Calculated properties

compound; space group; method; result
Zn(OH)F; Pnma; DFT-r2SCAN; "unit cell volume 149.4 Å³; number of atoms in the cell 16"
TaMoN2; P-6m2; DFT-PBEsol; "volume of the unit cell 41.13 Å³; number of formula units Z 1"